Simulation summary

Crystal & Symmetry & Functional & Remark & Result \\
\hline
trigonal K3NaFe2O8 & P-3m1, No. 164 & r2SCAN+U+rVV10 & - & highest magnetic moment on any atom 1.41 μB; J_s 0.00 T; FM stabilisation energy against the most favourable competing order -2 meV per magnetic atom \\
rhombohedral La7Mo7O30 & R-3, No. 148 & r2SCAN+U & the magnetic order is undecided & highest magnetic moment on any atom 1.67 μB; J_s 0.06 T; FM stabilisation energy against the most favourable competing order 0.0 meV per magnetic atom \\
trigonal Ni3GeS5 & P3m1, No. 156 & r2SCAN+rVV10 & - & highest magnetic moment on any atom 1.43 μB; J_s 0.04 T; magnitude of the spin polarization at the Fermi level 75 % \\
triclinic Cu3Pd(P2O7)2 & P1, No. 1 & r2SCAN+rVV10 & the magnetic order is undecided & highest magnetic moment on any atom 0.73 μB; J_s 0.05 T; FM stabilisation energy against the most favourable competing order -16 meV per magnetic atom \\
Sc2Sn & Pnma & r2SCAN & - & highest magnetic moment on any atom 0.58 μB; J_s 0.31 T; magnitude of the spin polarization at the Fermi level 28 %; FM stabilisation energy against the most favourable competing order 34 meV per magnetic atom \\
Ba2FeUO6 & Fm-3m & r2SCAN+U & - & highest magnetic moment on any atom 4.01 μB; J_s 0.48 T; FM stabilisation energy against the most favourable competing order 20 meV per magnetic atom \\
FeCo6 & R-3 & r2SCAN & - & highest magnetic moment on any atom 2.88 μB; J_s 2.07 T; magnitude of the spin polarization at the Fermi level 65 %; FM stabilisation energy against the most favourable competing order 177 meV per magnetic atom \\
Fe3Co3Ni2 & Pmmm & r2SCAN & - & highest magnetic moment on any atom 3.08 μB; J_s 2.03 T; magnitude of the spin polarization at the Fermi level 62 %; FM stabilisation energy against the most favourable competing order 94 meV per magnetic atom \\